Computed values

* K₂VO₂F₃ (100) surface (space group Pnma), outermost layer 2 O, subsurface K, F, V and KF: r2SCAN meta-GGA filled surface states above valence top 0.50 eV, tensile surface stress averaged over directions 0.1 N/m
* In₃AlP₄ (space group P4̄3m), Si on the Al site: r²SCAN with HSE06 band edges transition level above valence band (+1/0) 1.99 eV, transition level below conduction band (+1/0) 0.02 eV
* CaNiRuSi₂ (space group I4̄m2), at the lattice parameters of CaPdRuSi₂: rSCAN density of states within about 0.2 eV of the Fermi level 0.454 states/eV per atom
* Sr on top of amorphous Al₂O₃: r²SCAN with HSE06 band edges (remark: a learned potential made the glass; doubtful) hole barrier 5.032 eV
* MgSi5C5 (space group P3m1): r2SCAN meta-GGA density 3.15 g/cm³, energy above competing phases 44 meV/atom, cohesive energy 5.97 eV/atom
* TlFeF4 (space group C2/c): HSE06 hybrid DFT calculated band gap 3.64 eV
* chalcopyrite CdSiSb₂: perturbation theory (r²SCAN) electronic permittivity, as AMSET was given it 14.6
* titanium tritelluride (space group P2₁/m), uniaxial strain ε = -1.5% along [100]: optB88-vdW density of states within about 0.2 eV of the Fermi level 0.345 states/eV per atom
* Mg₂Ti (space group P3̄m1): r2SCAN meta-GGA reflectance (450 nm) 76 %, reflectance (550 nm) 76 %, reflectance (633 nm) 80 %, reflectance (650 nm) 81 %
* Ba3HfZr2O9 (space group P-3m1), at 600 K: r2SCAN meta-GGA lattice thermal conductivity 2.5 W/(m K), isotopically pure lattice thermal conductivity 2.5 W/(m K), lattice thermal conductivity in 100 nm grains 2.3 W/(m K), lattice thermal diffusivity 0.94 mm²/s, isochoric heat capacity 2.66 MJ/(m³ K), heat capacity weighted anharmonic linewidth percent of frequency 7.4
* La₂NiPtGa₄Al₈ (space group I4/mmm): PBEsol+DMFT largest lasting moment of a d shell in the paramagnet 0.012 μB, largest instantaneous moment of a d shell 0.941 μB, mass enhancement of the quasiparticles 1.006
* AgBS₂ (space group R3c): r2SCAN meta-GGA (remark: signs depend on the cell's orientation) Pockels coefficient (r22) -2.45 pm/V, Pockels coefficient (r51) 2.34 pm/V, Pockels coefficient (r13) 1.20 pm/V, Pockels coefficient (r33) -0.79 pm/V